Computed values

[r2SCAN+U+rVV10] MnCl₂·H₂O (Pnma, #62), neutral Cl vacancy, site 4c at 0.47 0.25 0.63, Cl-rich: energy of formation = 4.22 eV
[r2SCAN+SOC] Cd₂MgTe₃ (P3m1, #156), neutral Mg vacancy (site 1 of 2), 36-atom cell, from the pure elements (remark: doubtful: it includes the strain energy of another functional's geometry): energy of formation = 3.96 eV
[r2SCAN+rVV10] Sc6GaTe3S2 (C2/m), neutral Ga vacancy, Ga-rich: energy of formation = 2.35 eV
[LDA] Hf4ZrS8Te2, neutral Zr-on-Hf antisite (5-fold site) in a sheet, 30-atom cell, from the pure elements (remark: doubtful: it includes the strain energy of another functional's geometry): energy of formation = -0.03 eV
[GGA-PBEsol] HfZr2TaN4 (P3m1), neutral Zr vacancy (site 1 of 2), 32-atom cell, from the pure elements: energy of formation = 3.12 eV
[r²SCAN] Sn₃Ge₉Si₂ (P1, #1), neutral antisite Si on the Sn sublattice (site 1 of 3), 28-atom cell, from the pure elements: energy of formation = 0.00 eV
[GGA-PBEsol] NbTi₃Ge₈ (C222, #21), neutral antisite Ge on the Ti sublattice (site 1 of 2), 24-atom cell, from the pure elements: energy of formation = 3.92 eV
[AM05] NaCuS (P63/mmc), neutral O interstitial, 24-atom cell, from the pure elements (remark: doubtful: it includes the strain energy of another functional's geometry): energy of formation = -0.37 eV
[r²SCAN] In₂TeO₆ (P321, #150), neutral Te vacancy, site 2d at 1/3 2/3 0.49, Te-rich: energy of formation = 10.78 eV
[r²SCAN] cubic Y2O3 (Ia-3), neutral Y vacancy, site 24d at 0.28 0 0.25, Y-rich: energy of formation = 13.90 eV
[PET-MAD-S 1.6 (machine-learned potential)] MgHgZn4S6 (P3m1), neutral Zn vacancy (site 3 of 4), 36-atom cell, from the pure elements: energy of formation = 4.58 eV
[LDA] Ge2Si3C3 (Pm), neutral Si-on-Ge antisite (site 2 of 2), 32-atom cell, from the pure elements (remark: doubtful: it includes the strain energy of another functional's geometry): energy of formation = -0.21 eV
[r²SCAN] GaIn₃P₄ (I4̄2m, #121), neutral In self-interstitial, 32-atom cell, from the pure elements: energy of formation = 3.89 eV
[r²SCAN] Mg3AlB8 (P6/mmm), neutral H interstitial, 48-atom cell, from the pure elements: energy of formation = 0.81 eV
[r2SCAN+rVV10] Y2Ni4CuP3 (P-4m2), neutral Y vacancy, 40-atom cell, from the pure elements (remark: doubtful: it includes the strain energy of another functional's geometry): energy of formation = 4.78 eV
[optB88-vdW] AuSr₈P₅ (I4̄, #82), neutral P vacancy (site 1 of 2), 28-atom cell, from the pure elements (remark: doubtful: it includes the strain energy of another functional's geometry): energy of formation = 3.40 eV